Computed values

compound, symmetry, system, theory, remark, result
Ba2LaTaO6, "R-3, #148", +1.2% biaxial strain parallel to (10-10), HSE06 hybrid DFT, -, lattice constant c 14.97 Å; density 7.053 g/cm³; mean distance to the nearest neighbour 2.184 Å; shortest distance from Ba to its first shell of neighbours 2.720 Å; longest distance from Ba to its first shell of neighbours 2.796 Å; strain normal to the (10-10) plane -1.417 %
Co2CuIn2, I4/mmm, -1.2% uniaxial strain along [100], GGA-PBEsol, -, lattice constant c 16.49 Å; density 9.363 g/cm³; mean distance to the nearest neighbour 2.607 Å; shortest distance from Co to its first shell of neighbours 2.423 Å; longest distance from Co to its first shell of neighbours 3.001 Å; mean transverse strain 0.555 %
trisilver phosphate (Ag3PO4), "P-3m1, #164", -, r2SCAN+D3(BJ), doubtful: two programs disagree under rVV10, lattice constant c 5.380 Å
AgIn4, "I4_1/a, #88", -, GGA-PBEsol, doubtful, lattice constant c 12.61 Å
MgNbVO2F8, "Cm, #8", -, r2SCAN+D3(BJ), doubtful: two programs disagree under rVV10, lattice constant c 7.583 Å
ordered Ta0.25Nb0.75Ni2, "P3m1, #156", +1% biaxial strain parallel to (10-10), r2SCAN meta-GGA, -, lattice constant c 7.821 Å; density 10.04 g/cm³; mean distance to the nearest neighbour 2.486 Å; shortest distance from Ta to its first shell of neighbours 2.747 Å; longest distance from Ta to its first shell of neighbours 3.042 Å; strain normal to the (10-10) plane -0.848 %
ordered Mg0.8Zn0.2O, "I4/m, #87", +0.5% biaxial strain parallel to (100), r2SCAN meta-GGA, -, lattice constant c 4.229 Å; density 4.284 g/cm³; mean distance to the nearest neighbour 2.089 Å; shortest distance from Zn to its first shell of neighbours 2.115 Å; longest distance from Zn to its first shell of neighbours 2.152 Å; strain normal to the (100) plane -0.326 %
Ba3SrTa2O9, "P-3m1, #164", "oxygen-site carbon (C(O)) (6-fold site), C doping level: 11.1%", HSE06 hybrid DFT, -, lattice constant c 7.506 Å; mean distance from the doped site to its 2 nearest neighbours 2.348 Å; change in volume per atom 3.054 %
ZrTa2C3, "I4/mmm, #139", uniaxial strain ε = +2.4% along [100], r2SCAN meta-GGA, -, lattice constant c 13.55 Å; density 11.42 g/cm³; mean distance to the nearest neighbour 2.233 Å; shortest distance from Ta to its first shell of neighbours 2.212 Å; longest distance from Ta to its first shell of neighbours 2.292 Å; mean transverse strain -0.553 %
MgZnGeSiAs4, "I-4, #82", uniaxial strain ε = +2.4% along [110], HSE06 hybrid DFT, -, lattice constant c 10.94 Å; density 4.363 g/cm³; mean distance to the nearest neighbour 2.421 Å; shortest distance from Si to its first shell of neighbours 2.366 Å; longest distance from Si to its first shell of neighbours 2.379 Å; mean transverse strain -0.676 %